First-principles data

Crystal, Symmetry, Method, Result
MnTa2S6, No. 2, r²SCAN+rVV10, avg. Bader charge (Mn) 1.28 e; avg. Bader charge (Ta) 2.17 e; avg. Bader charge (S) -0.94 e
Zn4AsNBr2, I-4, r2SCAN meta-GGA, avg. Bader charge (Zn) 0.87 e; avg. Bader charge (As) -0.74 e; avg. Bader charge (N) -1.48 e; avg. Bader charge (Br) -0.62 e
Rh4Sn3Te, No. 6, r2SCAN meta-GGA, avg. Bader charge (Rh) -0.56 e; avg. Bader charge (Sn) 0.67 e; avg. Bader charge (Te) 0.21 e
Na3PtSb2, No. 71, r²SCAN+rVV10, avg. Bader charge (Na) 0.81 e; avg. Bader charge (Pt) -1.03 e; avg. Bader charge (Sb) -0.70 e
Pd2Cu2Zn7, Imm2, r2SCAN meta-GGA, avg. Bader charge (Pd) -0.70 e; avg. Bader charge (Cu) -0.17 e; avg. Bader charge (Zn) 0.25 e
Sc4MnRu5, No. 123, r2SCAN meta-GGA, avg. Bader charge (Sc) 1.48 e; avg. Bader charge (Mn) 0.65 e; avg. Bader charge (Ru) -1.31 e
CaGa6Te10, C2, r²SCAN+rVV10, avg. Bader charge (Ca) 1.48 e; avg. Bader charge (Ga) 0.67 e; avg. Bader charge (Te) -0.55 e
CsCuRuF6, C2/c, r2SCAN meta-GGA, avg. Bader charge (Cs) 0.95 e; avg. Bader charge (Cu) 1.39 e; avg. Bader charge (Ru) 1.85 e; avg. Bader charge (F) -0.70 e
Ba2PdAl, No. 160, r²SCAN+rVV10, avg. Bader charge (Ba) 0.78 e; avg. Bader charge (Pd) -2.02 e; avg. Bader charge (Al) 0.46 e
NaCuAsO4, No. 14, r²SCAN+U, avg. Bader charge (Na) 0.89 e; avg. Bader charge (Cu) 1.29 e; avg. Bader charge (As) 2.83 e; avg. Bader charge (O) -1.25 e
C4H5ClN2O4, P21/c, r²SCAN+rVV10, avg. Bader charge (C) 0.29 e; avg. Bader charge (H) 0.24 e; avg. Bader charge (O) -1.06 e; avg. Bader charge (N) -0.73 e; avg. Bader charge (Cl) 3.31 e
Ca2Y3Pt2, C2/m, r2SCAN meta-GGA, avg. Bader charge (Ca) 1.24 e; avg. Bader charge (Y) 0.96 e; avg. Bader charge (Pt) -2.68 e